DFT results

Calculations on Heusler NbCo2Al in Fm-3m (+1.6% biaxial strain in the (001) plane) with DFT (r2SCAN) yield a lowest zone-center optical phonon frequency (negative if imaginary) of 213.4 cm-1.
With EAM (force field), we obtain for TaAu5 in C2/m (at 12 GPa) (remark: doubtful: it relaxed to a cell whose proportions differ from the given one's by over 8%) a lowest zone-center optical phonon frequency (negative if imaginary) of 39.21 cm-1.
With DFT (PBEsol), we obtain for InGa₃Sb₄ in Amm2 a lowest zone-center optical phonon frequency (negative if imaginary) of 31.33 cm-1, a Tr(κ_L)/3 at room temperature of 12.56 W/mK and a mean κ_lat of the monoisotopic crystal at room temperature of 12.70 W/mK.
Calculations on TiOs₂Si in Fm-3m with hybrid DFT (HSE06) yield a lowest zone-center optical phonon frequency (negative if imaginary) of 210.7 cm-1.
With PET-OMat-S (machine-learned potential), we obtain for Nb₅VCN₅ in P3m1 a lowest zone-center optical phonon frequency (negative if imaginary) of 85.14 cm-1.
With PET-OMat-S (machine-learned potential), we obtain for Ga₂Al₄N₅P in P3m1 ((11-20) plane strained biaxially by +2.25%, remaining dimensions unchanged) a lowest zone-center optical phonon frequency (negative if imaginary) of 73.52 cm-1.
With DFT (PBEsol), we obtain for PuOs₂Ge₂ in I4/mmm a lowest zone-center optical phonon frequency (negative if imaginary) of 70.00 cm-1.
Calculations on Cs2TlCl3 in Immm with DFT (PBEsol) yield a lowest zone-center optical phonon frequency (negative if imaginary) of -49.92 cm-1, a direction-averaged optical dielectric constant of 3.026 and a polarization-averaged long-wavelength refractive index of 1.740.